Simulation summary

We ran r2SCAN on Mn3Co4Ge (I4/mmm) and found that its cell volume is 183.8 Å³ and its number of formula units Z is 2. We ran r2SCAN on monoclinic monocalcium aluminate (P2<sub>1</sub>) and found that its volume of the conventional unit cell (28 atoms) is 357.3 Å³.